DFT (r2SCAN) run on CaPt2Al2 in P4/nmm, #129 finished: magnetic moment = 0.00 μB/formula unit
DFT (r2SCAN) run on La3In3Al2 in Cmcm, #63 finished: magnetic moment = 1.83 μB/formula unit
HSE12s run on Mn6Al2O in P-3m1 (remark: another spin order may be lower) finished: magnetic moment = 24.35 μB/formula unit
PBE+U run on Ca2Eu2Ni3B5 in C2/m, #12 (remark: another spin order may be lower) finished: magnetic moment = 13.57 μB/formula unit
DFT (r2SCAN) run on Na8Ag6Ni2O9 in P-3, #147 (remark: another spin order may be lower) finished: magnetic moment = 4.0 μB/formula unit
DFT (PBEsol) run on MnFePtGa in F-43m, #216 (remark: another spin order may be lower) finished: magnetic moment = 4.11 μB/formula unit
DFT (r2SCAN) run on MnTi3S6 in R-3, #148 finished: magnetic moment = 3.16 μB/formula unit
hybrid DFT (HSE06) run on CaCN2 in R-3m finished: magnetic moment = 0.00 μB/formula unit
hybrid DFT (HSE06) run on NbMoHfTiO8 in P2, #3 (remark: another spin order may be lower) finished: magnetic moment = 3.00 μB/formula unit
DFT (PBE) run on Mg2TiB6 in P6/mmm, #191 finished: magnetic moment = 0.00 μB/formula unit
DFT (r2SCAN) run on Ba2SiP4 in I-42d, #122 finished: magnetic moment = 0.00 μB/formula unit
DFT (r2SCAN) run on YMn3V3Ge6 in P6mm, #183 (remark: another spin order may be lower) finished: magnetic moment = 7.43 μB/formula unit
DFT (r2SCAN) run on Sn2NbVB4O6N4 in P312 finished: magnetic moment = 0.00 μB/formula unit
r2SCAN+rVV10 run on Tl3O2 in P-3m1, #164 (remark: the magnetic order is undecided) finished: magnetic moment = 0.3 μB/formula unit
DFT (r2SCAN) run on rutile HfO2 in P42/mnm finished: magnetic moment = 0.00 μB/formula unit
HSEsol run on MnFe2Al in I4/mmm, #139 finished: magnetic moment = 0.00 μB/formula unit
hybrid DFT (HSE06) run on MnFe2Pd3 in P4/mmm, #123 (remark: not the ground state; doubtful: it relaxed to a cell whose proportions differ from the given one's by over 8%) finished: magnetic moment = 11.96 μB/formula unit
optB86b-vdW run on PNH2I4 in P1, #1 finished: magnetic moment = 0.00 μB/formula unit
DFT (r2SCAN) run on Mn3AgAs in P-4m2, #115 finished: magnetic moment = 0.00 μB/formula unit
r2SCAN+rVV10 run on ZrAsTe in Immm finished: magnetic moment = 0.00 μB/formula unit
DFT (r2SCAN) run on In2Pb2Bi2Te in R-3m, #166 finished: magnetic moment = 0.00 μB/formula unit
DFT (r2SCAN) run on Co8RuIr in P3m1, #156 (remark: another spin order may be lower) finished: magnetic moment = 14.30 μB/formula unit
DFT (r2SCAN) run on LaMg9Pd3 in C2/m, #12 finished: magnetic moment = 0.00 μB/formula unit
vdW-DF-cx run on TlBSe2S in Cc finished: magnetic moment = 0.00 μB/formula unit